Simulation summary

| Crystal | Symmetry | Functional | Result |
|---|---|---|---|
| Ir4InB4 | P42/n | r²SCAN | unscreened Drude plasma energy 2.40 eV; minimum principal-axis bare plasma energy ħω_p,min 1.95 eV; lowest plasmon energy ħω_pl 21.84 eV; solar absorptance at zero transmittance 51 %; visible light transmission (VLT) through a 10 nm film 25 %; bandwidth of hyperbolic dispersion 0.00 eV |
| orthorhombic PtTi2N | Cmcm | r²SCAN | unscreened Drude plasma energy 3.67 eV; minimum principal-axis bare plasma energy ħω_p,min 2.52 eV; lowest plasmon energy ħω_pl 12.94 eV; solar absorptance at zero transmittance 42 %; visible light transmission (VLT) through a 10 nm film 18 %; bandwidth of hyperbolic dispersion 0.00 eV |
| monoclinic RuMg5 | C2/m | r²SCAN | unscreened Drude plasma energy 4.48 eV; minimum principal-axis bare plasma energy ħω_p,min 3.89 eV; lowest plasmon energy ħω_pl 11.86 eV; solar absorptance at zero transmittance 39 %; visible light transmission (VLT) through a 10 nm film 20 %; bandwidth of hyperbolic dispersion 0.00 eV |
| orthorhombic CrTiB2 | Amm2 | r²SCAN | unscreened Drude plasma energy 2.33 eV; minimum principal-axis bare plasma energy ħω_p,min 1.92 eV; lowest plasmon energy ħω_pl 23.39 eV; solar absorptance at zero transmittance 43 %; visible light transmission (VLT) through a 10 nm film 25 %; bandwidth of hyperbolic dispersion 0.00 eV |
| CsCl-type GdAl | Pm-3m | r²SCAN | unscreened Drude plasma energy 3.21 eV; lowest plasmon energy ħω_pl 13.45 eV; solar absorptance at zero transmittance 43 %; visible light transmission (VLT) through a 10 nm film 17 %; mean imaginary part of the interband dielectric function from 800 to 2500 nm 24 |
| orthorhombic In4PtRhLa2 | Amm2 | r²SCAN | unscreened Drude plasma energy 3.36 eV; minimum principal-axis bare plasma energy ħω_p,min 3.21 eV; lowest plasmon energy ħω_pl 12.44 eV; solar absorptance at zero transmittance 45 %; visible light transmission (VLT) through a 10 nm film 22 %; bandwidth of hyperbolic dispersion 0.00 eV |
| Ca2Pd3AgSb4 | P-4m2 | r²SCAN | unscreened Drude plasma energy 3.88 eV; minimum principal-axis bare plasma energy ħω_p,min 3.25 eV; lowest plasmon energy ħω_pl 2.23 eV; above-plasmon transparency window width 0.00 eV; plasmonic figure of merit −ε′/ε″ at 633 nm 0.64; solar absorptance at zero transmittance 42 % |
| rhombohedral SnPt8Ba3 | R3m | r²SCAN | unscreened Drude plasma energy 3.08 eV; minimum principal-axis bare plasma energy ħω_p,min 2.63 eV; lowest plasmon energy ħω_pl 11.86 eV; solar absorptance at zero transmittance 47 %; visible light transmission (VLT) through a 10 nm film 21 %; bandwidth of hyperbolic dispersion 0.00 eV |
| Mg5Ga4Al | P4/mmm | r²SCAN | unscreened Drude plasma energy 9.09 eV; minimum principal-axis bare plasma energy ħω_p,min 7.98 eV; lowest plasmon energy ħω_pl 13.26 eV; plasmonic figure of merit −ε′/ε″ at 633 nm 0.59; solar absorptance at zero transmittance 18 %; visible light transmission (VLT) through a 10 nm film 13 % |
| Nb6PdAu | Pm-3 | r²SCAN | unscreened Drude plasma energy 3.35 eV; plasmonic figure of merit −ε′/ε″ at 633 nm 0.19; solar absorptance at zero transmittance 31 %; visible light transmission (VLT) through a 10 nm film 12 %; mean imaginary part of the interband dielectric function from 800 to 2500 nm 74 |
| tetragonal AuNiNb2 | P4/mmm | r²SCAN | unscreened Drude plasma energy 5.91 eV; minimum principal-axis bare plasma energy ħω_p,min 4.92 eV; lowest plasmon energy ħω_pl 14.28 eV; plasmonic figure of merit −ε′/ε″ at 633 nm 0.53; solar absorptance at zero transmittance 34 %; visible light transmission (VLT) through a 10 nm film 24 % |
| orthorhombic Au8Ag2Ta | Immm | r²SCAN | unscreened Drude plasma energy 3.66 eV; minimum principal-axis bare plasma energy ħω_p,min 3.28 eV; plasmonic figure of merit −ε′/ε″ at 633 nm 0.08; solar absorptance at zero transmittance 38 %; visible light transmission (VLT) through a 10 nm film 18 %; bandwidth of hyperbolic dispersion 0.00 eV |
| monoclinic NbTa3C | C2/m | r²SCAN | unscreened Drude plasma energy 5.15 eV; minimum principal-axis bare plasma energy ħω_p,min 3.19 eV; lowest plasmon energy ħω_pl 22.02 eV; plasmonic figure of merit −ε′/ε″ at 633 nm 0.05; solar absorptance at zero transmittance 40 %; visible light transmission (VLT) through a 10 nm film 21 % |
| orthorhombic ReY3B7 | Cmcm | r²SCAN | unscreened Drude plasma energy 1.82 eV; minimum principal-axis bare plasma energy ħω_p,min 1.51 eV; lowest plasmon energy ħω_pl 18.87 eV; solar absorptance at zero transmittance 57 %; visible light transmission (VLT) through a 10 nm film 33 %; bandwidth of hyperbolic dispersion 0.00 eV |
| orthorhombic RuLa2 | Pnma | r²SCAN | unscreened Drude plasma energy 2.59 eV; minimum principal-axis bare plasma energy ħω_p,min 2.51 eV; lowest plasmon energy ħω_pl 10.69 eV; solar absorptance at zero transmittance 46 %; visible light transmission (VLT) through a 10 nm film 20 %; bandwidth of hyperbolic dispersion 0.00 eV |
| tetragonal NiCaSb | I41md | r²SCAN | unscreened Drude plasma energy 3.72 eV; lowest plasmon energy ħω_pl 13.42 eV; plasmonic figure of merit −ε′/ε″ at 633 nm 0.57; solar absorptance at zero transmittance 51 %; visible light transmission (VLT) through a 10 nm film 49 %; bandwidth of hyperbolic dispersion 0.00 eV |
| cubic PdRhMg2 | Fm-3m | r²SCAN | unscreened Drude plasma energy 5.73 eV; lowest plasmon energy ħω_pl 6.80 eV; plasmonic figure of merit −ε′/ε″ at 633 nm 0.46; solar absorptance at zero transmittance 37 %; visible light transmission (VLT) through a 10 nm film 29 %; mean imaginary part of the interband dielectric function from 800 to 2500 nm 23 |
| tetragonal Pt4YSr2Ge3 | P-4m2 | r²SCAN | unscreened Drude plasma energy 3.62 eV; minimum principal-axis bare plasma energy ħω_p,min 2.89 eV; lowest plasmon energy ħω_pl 13.87 eV; plasmonic figure of merit −ε′/ε″ at 633 nm 0.18; solar absorptance at zero transmittance 45 %; visible light transmission (VLT) through a 10 nm film 42 % |
| LaPd6Si4 | P-6m2 | r²SCAN | unscreened Drude plasma energy 3.71 eV; minimum principal-axis bare plasma energy ħω_p,min 3.29 eV; lowest plasmon energy ħω_pl 16.36 eV; plasmonic figure of merit −ε′/ε″ at 633 nm 0.05; solar absorptance at zero transmittance 43 %; visible light transmission (VLT) through a 10 nm film 33 % |
| rhombohedral AlMg3Ca2 | R-3m | r²SCAN | unscreened Drude plasma energy 4.78 eV; minimum principal-axis bare plasma energy ħω_p,min 4.46 eV; lowest plasmon energy ħω_pl 10.78 eV; plasmonic figure of merit −ε′/ε″ at 633 nm 1.5; solar absorptance at zero transmittance 25 %; visible light transmission (VLT) through a 10 nm film 41 % |
| tetragonal ZrGeSb | P4/nmm | r²SCAN | unscreened Drude plasma energy 4.45 eV; minimum principal-axis bare plasma energy ħω_p,min 2.38 eV; lowest plasmon energy ħω_pl 17.44 eV; solar absorptance at zero transmittance 49 %; visible light transmission (VLT) through a 10 nm film 20 %; bandwidth of hyperbolic dispersion 0.00 eV |
| monoclinic Ga5In2Mg4 | P2/m | r²SCAN | unscreened Drude plasma energy 7.19 eV; minimum principal-axis bare plasma energy ħω_p,min 6.12 eV; lowest plasmon energy ħω_pl 12.74 eV; plasmonic figure of merit −ε′/ε″ at 633 nm 2.0; solar absorptance at zero transmittance 14 %; visible light transmission (VLT) through a 10 nm film 17 % |
| orthorhombic CdIrLa | Cmcm | r²SCAN | unscreened Drude plasma energy 3.84 eV; minimum principal-axis bare plasma energy ħω_p,min 2.36 eV; lowest plasmon energy ħω_pl 11.48 eV; solar absorptance at zero transmittance 42 %; visible light transmission (VLT) through a 10 nm film 22 %; bandwidth of hyperbolic dispersion 0.00 eV |
| rhombohedral NiTe | R3m | r²SCAN | unscreened Drude plasma energy 3.75 eV; minimum principal-axis bare plasma energy ħω_p,min 2.74 eV; lowest plasmon energy ħω_pl 18.40 eV; plasmonic figure of merit −ε′/ε″ at 633 nm 0.39; solar absorptance at zero transmittance 41 %; visible light transmission (VLT) through a 10 nm film 28 % |